formula & symmetry & functional & remark & result \\
\hline
Mo2WNb & Pm & PET-OMAD-S (machine-learned potential) & - & cell volume 127.2 Å³; number of formula units Z 2 \\
In2Pu & P6/mmm & DFT-PBEsol & not the ground state & cell volume (Z = 1) 72.45 Å³ \\
Na11Li(PO4)4 & P-421c & DFT-r2SCAN & - & cell volume 763.5 Å³; number of formula units Z 2 \\
AuCoTaMg & P4mm & PET-OMat-S (machine-learned potential) & - & cell volume (4 atoms) 65.61 Å³; volume per atom 16.40 Å³ \\
Sr8Rh5 & Pm-3m & DFT-r2SCAN & - & cell volume 381.3 Å³; number of formula units Z 1 \\
Al2Cu & Cmmm & r2SCAN-L & - & cell volume 170.7 Å³; number of formula units Z 4 \\
Ti4NbZr3Ge4 & Amm2 & DFT-PBEsol & - & cell volume (Z = 2) 411.0 Å³ \\
ScY3C2Te2 & P3m1 & optB88-vdW & - & cell volume 170.2 Å³; number of atoms in the cell 8; volume per atom 21.28 Å³ \\
Ga5InN6 & Cm & GFN1-xTB (tight binding) & - & cell volume (Z = 2) 326.0 Å³ \\
Al2AsSb & R3m & DFT-r2SCAN & - & cell volume (hexagonal axes) 313.4 Å³; number of formula units Z 3 \\
Ag2S & Cmcm & r2SCAN+rVV10 & - & cell volume 232.2 Å³; number of formula units Z 4 \\
CuRhZr4 & Cmmm & DFT-r2SCAN & - & cell volume 231.6 Å³; number of formula units Z 2; volume per atom 19.30 Å³ \\